First-principles data

We ran r2SCAN on IrCu3 (P-6m2) and found that its resistivity times mean free path, ρλ (along c) is 11.25 10⁻¹⁶ Ω m².